* orthorhombic Ti5ON4 (Immm): DFT (r2SCAN) total magnetic moment 0.00 μB per formula unit
* monoclinic CuNiGe2O6 (C2/c): DFT (r2SCAN) total magnetic moment 0.00 μB per formula unit